ZnCdTe<sub>2</sub> (P-4m2) by r2SCAN with spin–orbit coupling => Δ<sub>SO</sub> 0.84 eV, valence-band spin-splitting energy 0.00 meV, SOC-induced conduction-band spin splitting 0.00 meV
ZnBe3Se4 (P-43m) by r2SCAN with spin–orbit coupling => Δ<sub>SO</sub> 0.40 eV, valence-band spin-splitting energy 0.00 meV, Δ<sub>SO</sub> (conduction band) 0.006 eV, SOC-induced conduction-band spin splitting 0.00 meV
wurtz-kesterite SnZnLi<sub>2</sub>S<sub>4</sub> by r2SCAN with spin–orbit coupling => Δ<sub>SO</sub> 0.071 eV, valence-band spin-splitting energy 0.00 meV, SOC-induced conduction-band spin splitting 0.00 meV
Ca<sub>4</sub>P<sub>6</sub>N<sub>12</sub>S (I-43m) by r2SCAN with spin–orbit coupling => Δ<sub>SO</sub> 0.007 eV, valence-band spin-splitting energy 0.00 meV, SOC-induced conduction-band spin splitting 0.00 meV